[r2SCAN+rVV10] Cu6Sn5(110) on a digallium pentatelluride (101) substrate: shortest distance across = 2.46 Å
[DFT-r2SCAN] cubic La17Al4Ge9N33 in F-43m, #216: field gradient Vzz (Al) = 1.36 ×10²¹ V/m², field gradient's asymmetry (Al) = 0.00, quadrupole coupling size (Al) = 4.82 MHz, highest NQR line (Al) = 1.45 MHz
[DFT-r2SCAN] hexagonal W2Co3Si in P63/mmc, #194: formation energy = -0.17 eV per atom
[HSE06 + spin-orbit coupling] tetragonal Cu2BeGeTe4 in I-4, #82, holes: highest power factor over relaxation time (with a coefficient of at least 100 microvolt per K, 300 K) = 4.7 ×10¹⁰ W/(m K² s), highest power factor over relaxation time (with a coefficient of at least 100 microvolt per K, 600 K) = 16 ×10¹⁰ W/(m K² s), highest power factor over relaxation time (with a coefficient of at least 100 microvolt per K, 900 K) = 33 ×10¹⁰ W/(m K² s)
[DFT-r2SCAN] monoclinic Mg8RhGe2 in C2/m, #12: elastic constant (C11) = 102 GPa, elastic constant (C12) = 32.2 GPa, elastic constant (C13) = 24.8 GPa, elastic constant (C22) = 105 GPa, elastic constant (C23) = 41.6 GPa, elastic constant (C33) = 109 GPa
[DFT-r2SCAN] trigonal CaScPd2Ga2 in P-3m1, #164: nearest neighbours (Pd–Ga) = 2.54 Å, nearest neighbours (Sc–Pd) = 2.89 Å, nearest neighbours (Ca–Ga) = 3.26 Å
[DFT-r2SCAN] tetragonal CoIr5Ga4 in P4/mmm, #123: reflectance (450 nm) = 49 %, reflectance (550 nm) = 49 %, reflectance (633 nm) = 52 %, reflectance (650 nm) = 53 %
[DFT-r2SCAN] Ti3SiC in Cmcm: elastic constant (C44) = 121 GPa, elastic constant (C55) = 140 GPa, elastic constant (C66) = 158 GPa
[r2SCAN+rVV10] orthorhombic ordered Rb0.5Na2.5P in Immm, #71: volume = 29.6 Å³ per atom
[MS-B86bl] hexagonal InNi5 in P-62m, #189: magnetic moment = 0.33 μB per atom
[PET-OMAD-S+D3(BJ) (machine-learned potential)] rhombohedral K4ZnSb2 in R-3m, #166, biaxially strained by +2% in the (10-10) plane (remark: without LO-TO splitting): highest zone-center phonon = 287 cm⁻¹
[DFT-r2SCAN] orthorhombic Sr3Au4Si4 in Immm, #71: interband ε2 (0.5 eV) = 50, interband ε2 (0.75 eV) = 41, interband ε2 (1 eV) = 28, interband ε2 (1.25 eV) = 17, interband ε2 (1.5 eV) = 11, interband ε2 (2 eV) = 10
[r2SCAN shifted to the HSE06 gap] rhombohedral KTc(SO4)2 in R-3, #148: refractive index at 589 nm (across c) = 1.77, refractive index at 589 nm (along c) = 1.73
[DFT-r2SCAN] Hf2Ti4Au3C3 in C2/c: volume = 14.6 Å³ per atom
[DFT-r2SCAN] cubic MgCu3 in Pm-3m, #221, (111) slab: surface energy = 1.23 J/m²
[r2SCAN+rVV10] monoclinic Cs2CuCl3 in C2/c, #15: volume = 31.6 Å³ per atom